| Formula | Symmetry | Case | Functional | E_vac − E_F [eV] |
|---|---|---|---|---|
| orthorhombic LuSn2 | #63 | (001)-oriented surface, LuSn2-terminated, with LuSn2 beneath | r2SCAN | 3.93 |